Simulation summary

Sc<sub>7</sub>Zr<sub>2</sub>S<sub>11</sub> (P-1) | r²SCAN+rVV10 | mean voltage with Li down to 0.05 V: 0.29 V | capacity for Li down to 0.05 V: 694 mAh/g | change of volume with Li down to 0.05 V: 90 %